Simulation summary

PBEsol run on intermetallic YAu5 (F-43m) finished: electronic DOS in a window of about ±0.2 eV centered on the Fermi energy = 0.500 states/eV per atom, modulus of rigidity (Hill average) = 37.28 GPa, VRH-averaged elastic modulus E = 103.0 GPa, elastic stiffness c11 = 186.6 GPa, elastic stiffness c12 = 124.1 GPa, elastic stiffness c44 = 41.93 GPa
HSE06 run on hafnium aluminum carbide Hf2AlC (R3m), using the Hf2GaC cell parameters finished: electronic DOS in a window of about ±0.2 eV centered on the Fermi energy = 0.194 states/eV per atom, Fermi velocity averaged over the Fermi surface = 7.303 10⁵ m/s
PBEsol run on intermetallic Mn2FeCo, slab cut parallel to the (11-20) plane, thickness of about 7 Å, with substitution of the outermost Mn by Ti (remark: doubtful) finished: electronic DOS in a window of about ±0.2 eV centered on the Fermi energy = 1.337 states/eV per atom, spin polarisation of the electronic states near the Fermi level = -2.87 %, largest on-site spin moment = 2.653 Bohr magnetons
GAM run on intermetallic ZrV4Ru5 (P4/mmm) finished: electronic DOS in a window of about ±0.2 eV centered on the Fermi energy = 1.171 states/eV per atom
r2SCAN+rVV10 run on Y3Ru2Ni (P4/mmm) finished: electronic DOS in a window of about ±0.2 eV centered on the Fermi energy = 0.366 states/eV per atom
r2SCAN run on CaAu5 (P6/mmm) finished: electronic DOS in a window of about ±0.2 eV centered on the Fermi energy = 0.302 states/eV per atom, intraband plasma frequency ω_p (isotropic average) = 6.525 eV, free-carrier plasma energy in the ab plane = 5.388 eV, unscreened plasma frequency along c = 8.347 eV, product of resistivity and electron mean free path, averaged over directions = 12.58 10⁻¹⁶ Ω m², basal-plane ρλ = 17.33 10⁻¹⁶ Ω m²
r2SCAN run on intermetallic CoPt3Ni4 (P4/mmm) finished: electronic DOS in a window of about ±0.2 eV centered on the Fermi energy = 1.074 states/eV per atom, spin polarisation of the electronic states near the Fermi level = -66.22 %, modulus of rigidity (Hill average) = 89.73 GPa, VRH-averaged elastic modulus E = 238.2 GPa, elastic stiffness c11 = 353.1 GPa, elastic stiffness c12 = 154.4 GPa
r2SCAN run on barium cobalt nitride BaCo2N2 (I4/mcm), (101) facet, 5.0 Å thick (remark: doubtful) finished: electronic DOS in a window of about ±0.2 eV centered on the Fermi energy = 0.680 states/eV per atom
r2SCAN run on intermetallic Ag7Sn (Fm-3m) finished: electronic DOS in a window of about ±0.2 eV centered on the Fermi energy = 0.239 states/eV per atom
revTPSS run on MoGe (Cmcm), on the lattice of MoSi finished: electronic DOS in a window of about ±0.2 eV centered on the Fermi energy = 0.573 states/eV per atom, Fermi velocity averaged over the Fermi surface = 3.431 10⁵ m/s
PBEsol+SOC run on intermetallic Ti3ReNi2 (P4/mmm) finished: electronic DOS in a window of about ±0.2 eV centered on the Fermi energy = 1.093 states/eV per atom
PBEsol run on copper mercury telluride Cu2HgTe2 (Pmmn) (remark: doubtful) finished: electronic DOS in a window of about ±0.2 eV centered on the Fermi energy = 0.370 states/eV per atom
LDA run on intermetallic Pd3NiAu2 (P4/mmm) finished: electronic DOS in a window of about ±0.2 eV centered on the Fermi energy = 0.999 states/eV per atom, spin polarisation of the electronic states near the Fermi level = -50.36 %, largest on-site spin moment = 0.825 Bohr magnetons
rSCAN run on PtNi4Al5 (P4/m) finished: electronic DOS in a window of about ±0.2 eV centered on the Fermi energy = 0.385 states/eV per atom
HSE06 run on GeSn6C (R3m), external pressure of 8 GPa finished: electronic DOS in a window of about ±0.2 eV centered on the Fermi energy = 0.220 states/eV per atom
PBEsol run on intermetallic Ti4VSn3 (I4/mmm) finished: electronic DOS in a window of about ±0.2 eV centered on the Fermi energy = 0.782 states/eV per atom, spin polarisation of the electronic states near the Fermi level = 2.92 %, modulus of rigidity (Hill average) = 40.71 GPa, VRH-averaged elastic modulus E = 109.7 GPa, elastic stiffness c11 = 146.4 GPa, elastic stiffness c12 = 128.1 GPa
PBEsol run on CeNi2B2C (I4/mmm) finished: electronic DOS in a window of about ±0.2 eV centered on the Fermi energy = 0.948 states/eV per atom
PBEsol run on Y3CuSe6 (P-1), +2% uniaxial strain along [001] finished: electronic DOS in a window of about ±0.2 eV centered on the Fermi energy = 0.239 states/eV per atom, elastic strain energy = 1.661 meV atom⁻¹, uniaxial normal stress (compression negative) = 0.993 GPa
r2SCAN run on iron indium nitride Fe7InN2 (Fm-3m), (001) biaxial strain, ε = +0.75% finished: electronic DOS in a window of about ±0.2 eV centered on the Fermi energy = 0.670 states/eV per atom, spin polarisation of the electronic states near the Fermi level = -76.75 %, largest on-site spin moment = 3.133 Bohr magnetons
r2SCAN run on ZrVW (Imma), -1.2% uniaxial strain along [001] finished: electronic DOS in a window of about ±0.2 eV centered on the Fermi energy = 1.190 states/eV per atom, elastic strain energy = 0.917 meV atom⁻¹, uniaxial normal stress (compression negative) = -1.404 GPa
rVV10 run on intermetallic RuNi3Al4 (P4/mmm) finished: electronic DOS in a window of about ±0.2 eV centered on the Fermi energy = 0.374 states/eV per atom
PBEsol run on Hf2SnSe4Te2 (P3m1), on the lattice of Hf2TiSe4Te2 finished: electronic DOS in a window of about ±0.2 eV centered on the Fermi energy = 0.232 states/eV per atom
LDA (VWN) run on Sc4InAl (P-6m2), +4.5% shear strain between [0001] and [1-100] finished: electronic DOS in a window of about ±0.2 eV centered on the Fermi energy = 1.427 states/eV per atom
HSE12s run on intermetallic TiCu3 (I4/mmm), using the TiAl3 cell parameters finished: electronic DOS in a window of about ±0.2 eV centered on the Fermi energy = 0.368 states/eV per atom, spin polarisation of the electronic states near the Fermi level = 24.60 %, largest on-site spin moment = 0.928 Bohr magnetons
WC run on calcium aluminum fluoride CaAlF6 (Fm-3m) finished: electronic DOS in a window of about ±0.2 eV centered on the Fermi energy = 1.407 states/eV per atom
PBEsol run on manganese iron germanide Mn2FeGe3 (Cmmm) finished: electronic DOS in a window of about ±0.2 eV centered on the Fermi energy = 0.491 states/eV per atom, spin polarisation of the electronic states near the Fermi level = -29.70 %, largest on-site spin moment = 1.899 Bohr magnetons, magnetocrystalline anisotropy energy (positive for an easy axis) = -0.046 meV atom⁻¹, volumetric magnetocrystalline anisotropy K_mc (positive for easy axis, negative for easy plane) = -0.515 MJ/m³, orbital part of the moment on the most strongly magnetic element = 0.027 Bohr magnetons
HSE06 run on Ir (R-3m), (10-11) facet, 11.7 Å thick finished: electronic DOS in a window of about ±0.2 eV centered on the Fermi energy = 0.912 states/eV per atom
optB88-vdW run on intermetallic Pt5AlGa (P4/mmm) finished: electronic DOS in a window of about ±0.2 eV centered on the Fermi energy = 0.762 states/eV per atom
HSE06 run on scandium aluminum silicide Sc2AlSi2 (Immm) finished: electronic DOS in a window of about ±0.2 eV centered on the Fermi energy = 0.375 states/eV per atom, modulus of rigidity (Hill average) = 72.85 GPa, VRH-averaged elastic modulus E = 178.4 GPa, Poisson's ratio from the Hill-averaged bulk and shear moduli = 0.225, aggregate compressional wave velocity V_P = 7.891 km/s, polycrystalline transverse sound velocity = 4.702 km/s
r2SCAN run on Cu2HgGeSTe2Se (Cm) finished: electronic DOS in a window of about ±0.2 eV centered on the Fermi energy = 0.065 states/eV per atom
PBEsol run on barium molybdenum sulfide BaMoS3 (Pm-3m) finished: electronic DOS in a window of about ±0.2 eV centered on the Fermi energy = 0.525 states/eV per atom, elastic stiffness c44 = 38.77 GPa
LDA run on intermetallic Mn3Zn2Ga2 (C2/m), (100) facet, 13.4 Å thick finished: electronic DOS in a window of about ±0.2 eV centered on the Fermi energy = 0.759 states/eV per atom, spin polarisation of the electronic states near the Fermi level = -36.56 %, largest on-site spin moment = 3.292 Bohr magnetons